Simulation summary

Li4Ni3Cr3Te2O16 in Cm by r2SCAN+U -> spin polarization of the current -27 %